Simulation summary

Li3La3InSi2 in P-62m by DFT-r2SCAN => field gradient's asymmetry (In) 0.00, quadrupole coupling size (In) 273 MHz, highest NQR line (In) 45.5 MHz, field gradient Vzz (Si) -1.47 ×10²¹ V/m², field gradient's asymmetry (Si) 0.00
Zn(NH3)CO3 in Pna2_1, no. 33 by r²SCAN and r²SCAN+rVV10 => refractive indices for light polarised (along a) 1.601, refractive indices for light polarised (along b) 1.582, refractive indices for light polarised (along c) 1.513
Ba6PuO8 in Fm-3m, no. 225 by DFT-HSE06 => calculated least direct gap 3.22 eV
Ba2Sb in Fm-3m, no. 225 by PET-OMat-S (machine-learned potential) => longitudinal speed of sound in a polycrystal 2.838 km/s, transverse speed of sound in a polycrystal 1.550 km/s, elastic Debye temperature 142.2 K
Si35C33O2 in P3, no. 143, far pair by DFT-PBEsol (remark: doubtful: the cell isn't fully relaxed) => interaction energy of the pair (negative for attraction) 0.639 eV
SrSeO3 in P21/c by DFT-r2SCAN => elastic constant (C44) 29.8 GPa, elastic constant (C55) 14.4 GPa, elastic constant (C66) 23.9 GPa, elastic constant (C15) -7.9 GPa, elastic constant (C25) -5.7 GPa, elastic constant (C35) 2.7 GPa
CaHf15O31 in P1 by r²SCAN+rVV10 => magnetic moment 0.0 μB/atom
ZrTi4In3 in P4/mmm, no. 123 by DFT-r2SCAN => interband ε2 (3 eV) 13, interband ε2 (5 eV) 12